Simulation summary

Compound	Symmetry	Case	Theory	Remark	Result
FeSbO2At	P21/m	-	r²SCAN+rVV10	-	nearest neighbours (Fe–O) 2.00 Å; nearest neighbours (Sb–O) 2.00 Å; nearest neighbours (Fe–At) 2.65 Å
ScSbSe3	P21/m	Ni substituting for Sc	r²SCAN+rVV10 with HSE06 band edges	further charges may be stable	zero phonon line (hole capture at charge -3) 0.59 eV; classical barrier to nonradiative capture (hole capture at charge -3) 0.04 eV
SrSn2Te3	Pmc21	-	r²SCAN+rVV10 shifted to the HSE06 gap	-	refractive index at long wavelengths 3.80; electronic permittivity 14.4; refractive index at 589 nm 4.66; birefringence at long wavelengths 0.216; birefringence at 589 nm 0.670; onset of direct absorption at 1 per μm 1.25 eV
HfTi3N4	Pm-3m	-	r²SCAN	-	highest phonon energy 90 meV
BeCdSe2	I-42d	-	HLE16	-	electron effective mass 0.23 electron masses
Ag2ZnGeS4	Pc	temperature: 300	r²SCAN	-	lattice thermal conductivity along c at 300 K by the Boltzmann equation in r2SCAN 0.69 W/(m K)
SrAl2GeO6	C2/c	Sr vacancy defect	DD-RSH-CAM	-	transition level above valence band (0/-1) 2.27 eV; transition level below conduction band (0/-1) 5.86 eV; transition level above valence band (-1/-2) 3.18 eV; transition level below conduction band (-1/-2) 4.95 eV
Si2S3O	C2	-	r²SCAN	-	volume 20.6 Å³ per atom
magnesium niobate (MgNb2O6)	C2/m	-	r²SCAN shifted to the HSE06 gap	-	refractive index at long wavelengths 2.04; electronic permittivity 4.17; refractive index at 589 nm 2.09; birefringence at long wavelengths 0.203; birefringence at 589 nm 0.220; Abbe number 33
largely disordered PbW–amorphous alumina interface	-	-	r²SCAN with HSE06 band edges	a learned potential made the glass; doubtful	hole barrier 4.368 eV
WSi2N4 monolayer/iridium ditelluride interface	-	-	r²SCAN+rVV10 with HSE06 band edges	this method failed a lab check: a barrier's change between two contacts, against spectra	electron barrier 1.98 eV; hole barrier 0.719 eV
Rb2B12H12	Fm-3	(331) surface, ending in H (out of BH) over H (out of BH2), BH (out of B2H), H (out of BH), B (out of BH), B (out of B2H), B, RbH, BH (out of BH2), BH, B (out of BH) and BH2	r²SCAN	-	filled surface states above valence top 0.41 eV; tensile surface stress averaged over directions 0.1 N/m
MgCd2SSe2	Immm	neutral Cd vacancy defect, 30-atom cell, from the pure elements	r²SCAN+D4	doubtful: it includes the strain energy of another functional's geometry	formation energy 3.01 eV
Rb4Au4SeS3	Imm2	-	r²SCAN	-	electron effective mass 0.41 electron masses
CoNi5As	P4/mmm	-	r²SCAN	-	mean Bader charge (Co) 0.29 e; mean Bader charge (Ni) -0.01 e; mean Bader charge (As) -0.23 e
Mg4Pt2GaAl	P-6m2	-	r²SCAN	-	field gradient Vzz (Ga) 14.8 ×10²¹ V/m²; field gradient's asymmetry (Ga) 0.00; quadrupole coupling size (Ga) 61.3 MHz; highest NQR line (Ga) 30.6 MHz; field gradient Vzz (Al) 5.36 ×10²¹ V/m²; field gradient's asymmetry (Al) 0.00